First-principles data

| Compound | Space group | Case | Theory | Remark | Result |
|---|---|---|---|---|---|
| tetragonal RuBi4I2 | I4/m | - | r²SCAN+rVV10 | - | bulk over shear modulus 2.14; longitudinal sound speed 1.91 km/s; transverse sound speed 1.02 km/s; mean sound speed 1.14 km/s; Debye temperature 105 K; minimum lattice thermal conductivity 0.21 W/(m K) |
| rhombohedral Ba4YMn3O12 | R-3m | - | r²SCAN+U | - | electrons per atom (filled shells, Ba 5p) 5.9; band centre from the Fermi level (filled shells, Ba 5p) -10.59 eV; electrons per atom (filled shells, Y 4d) 1.4; band centre from the Fermi level (filled shells, Y 4d) -2.56 eV; electrons per atom (filled shells, Mn 3d) 4.8; band centre from the Fermi level (filled shells, Mn 3d) -3.50 eV |
| CsCdAlF6 | Imma | - | r2SCAN | - | electron density of states mass 0.60 m_e; effective density of conduction states at 300 K 1.2e+19 per cm³; distance to the next conduction band 2.55 eV; hole mass 3.3 m_e; hole density of states mass 4.8 m_e; effective density of valence states at 300 K 2.7e+20 per cm³ |
| cubic Sc6Ga2N | Fm-3m | - | PBEsol | - | density of states within about 0.4 eV of the Fermi level 0.833 states/eV per atom |
| tetragonal AgGa5S8 | P-42m | - | r2SCAN | - | lattice thermal conductivity in its best direction at 300 K by the Boltzmann equation in r2SCAN 5.30 W/(m K); mean lattice thermal conductivity with one isotope of each element at 300 K by the Boltzmann equation in r2SCAN 4.04 W/(m K); share of the heat-carrying phonons' scattering that is by four-phonon collisions at 300 K by the Boltzmann equation in r2SCAN 14.3 %; free path beyond which half of the heat is carried at 300 K by the Boltzmann equation in r2SCAN 30.3 nm; lattice thermal conductivity along a at 300 K by the Boltzmann equation in r2SCAN 5.30 W/(m K); lattice thermal conductivity along b at 300 K by the Boltzmann equation in r2SCAN 5.30 W/(m K) |
| tetragonal TaCoIr2 | P4/mmm | - | r2SCAN | - | plasma frequency 4.00 eV; rms Fermi velocity 4.27 ×10⁵ m/s; resistivity times mean free path 14.4 ×10⁻¹⁶ Ω m²; lowest plasma frequency 3.72 eV; highest plasma frequency 4.51 eV; resistivity times mean free path along best axis 10.6 ×10⁻¹⁶ Ω m² |
| cubic PtAg3 | Pm-3m | - | HSE06 | - | bulk modulus 123 GPa |
| orthorhombic Sr2Si5N8 | Pmn2_1 | - | r2SCAN | - | formation energy -1.40 eV/atom |
| ScPtGe | Pnma | (001) surface, 11.1 Å film | HSE06 | - | calculated band gap 0.00 eV |
| rhombohedral Ag2Zr3OF12 | R-3m | - | r2SCAN | - | electrons per atom (filled shells, Ag 4d) 10; band centre from the valence band top (filled shells, Ag 4d) -0.68 eV; electrons per atom (filled shells, Zr 4d) 1.5; band centre from the valence band top (filled shells, Zr 4d) -5.19 eV; electrons per atom (filled shells, O 2p) 4.9; band centre from the valence band top (filled shells, O 2p) -3.04 eV |
| A-site-ordered spinel CuInCr4Se8 | - | - | r²SCAN+U and HSE06 | - | largest longitudinal e 0.10 C/m²; largest longitudinal d 1.2 pC/N; largest shear d 2.1 pC/N; size of hydrostatic d 0.0 pC/N; largest longitudinal g 12.0 mV m/N; largest thickness coupling k2 0.1 % |
| trigonal InGaN2 | P3m1 | - | HSE06 | - | net magnetic moment 0.00 μB/atom |
| triclinic MgNb4VO12 | P1 | - | r²SCAN+U | - | energy above hull 65 meV/atom; density 4.87 g/cm³ |
| monoclinic ScPtSi3 | P2/m | - | r2SCAN | - | mean Bader charge (Sc) 1.63 e; mean Bader charge (Pt) -2.45 e; mean Bader charge (Si) 0.27 e |
| hexagonal HfTi2B6 | P6/mmm | - | r2SCAN | - | states at Fermi level with spin-orbit coupling 0.11 per eV per atom; cohesive energy with spin-orbit coupling 6.91 eV/atom |
| trigonal RbKNbBr6 | P-31c | - | r²SCAN+rVV10 | - | effective density of valence states at 300 K 1.9e+20 per cm³; distance to the next valence band of its spin 0.00 eV; distance to the valence top of the other spin 1.72 eV |
| monoclinic osmium disilicide (OsSi2) | C2/m | - | HSE06 with spin–orbit coupling | - | undoped carriers of each sign (300 K) 4.3e+17 per cm³; undoped carriers of each sign (600 K) 1.2e+19 per cm³; undoped carriers of each sign (900 K) 4.4e+19 per cm³ |
| InSnBi | P63/mmc | (10-10) surface | r²SCAN+rVV10 | - | work function 4.05 eV |
| orthorhombic Sc4Co3NiIn2 | Amm2 | - | r2SCAN | - | density 6.20 g/cm³; energy above competing phases 102 meV/atom; cohesive energy 4.32 eV/atom; states at Fermi level 0.62 per eV per atom |
| monoclinic Mg5Ag2Ga5 | C2/m | - | r2SCAN | - | resistivity times mean free path along worst axis 15.4 ×10⁻¹⁶ Ω m² |
| trigonal ScCuBeP2 | P3m1 | - | r2SCAN | - | wavelength (dip in reflectance) 430 nm; reflectance (dip in reflectance) 39 % |
| orthorhombic Zr3NiIr2Zn2In | Amm2 | - | r2SCAN | - | electrons per atom (filled shells, Zr 4d) 3.2; band centre from the Fermi level (filled shells, Zr 4d) -2.55 eV; electrons per atom (filled shells, Ni 3d) 9.0; band centre from the Fermi level (filled shells, Ni 3d) -1.74 eV; electrons per atom (filled shells, Ir 5d) 8.0; band centre from the Fermi level (filled shells, Ir 5d) -3.09 eV |
| tetragonal SrPdCuSn2 | I-4m2 | - | r2SCAN | - | volume 23.2 Å³/atom |
| a-Hf2Si2N2O5 | - | point defect Si_O, site average | HSE06 | this method missed its lab check in oxides; a learned potential made the glass | vertical level above valence band (charge +2 to +1) 3.78 eV; vertical level below conduction band (charge +2 to +1) 0.56 eV; vertical level above valence band (charge +1 to +2) 0.79 eV; vertical level below conduction band (charge +1 to +2) 3.60 eV; vertical level above valence band (charge +1 to 0) 3.30 eV; vertical level below conduction band (charge +1 to 0) 1.08 eV |
| monoclinic LuBr2Cl | C2/m | - | r²SCAN+rVV10 | - | quadrupole coupling size (Br) 83.8 MHz; highest NQR line (Br) 42.1 MHz; field gradient Vzz (Cl) -4.85 ×10²¹ V/m²; field gradient's asymmetry (Cl) 0.42; quadrupole coupling size (Cl) 9.59 MHz; highest NQR line (Cl) 4.93 MHz |
| Ta6SnSb | Pm-3 | - | r2SCAN | - | mean Bader charge (Ta) 0.32 e; mean Bader charge (Sn) -0.86 e; mean Bader charge (Sb) -1.09 e |
| orthorhombic Y2ZrRu | Imm2 | - | r2SCAN | - | formation energy -0.24 eV/atom |
| orthorhombic Rb4AuO | Cmcm | - | r²SCAN+rVV10 | - | mean Bader charge (Rb) 0.62 e; mean Bader charge (Au) -0.99 e; mean Bader charge (O) -1.49 e |
| monoclinic Rh3PdSn4 | Pm | tin-119 Mössbauer spectra | r2SCAN | - | mean isomer shift against CaSnO3 or SnO2 1.78 mm/s |
| HfSiO4 | I41/amd | Si on Hf's site next to Y on Hf's site | HSE06 | - | binding energy (positive if they attract) (Fermi level at mid-gap) 0.11 eV; binding energy (positive if they attract) (Fermi level at the conduction band's bottom) -0.39 eV; binding energy (positive if they attract) (between neutral defects) 0.94 eV |
| Na3Nd2YS6 | C2/m | - | r2SCAN | - | formation energy -2.10 eV/atom |
| tetragonal MgZrIn6 | P4/mmm | - | r2SCAN | - | reflectance (450 nm) 69 %; reflectance (550 nm) 70 %; reflectance (633 nm) 72 %; reflectance (650 nm) 72 % |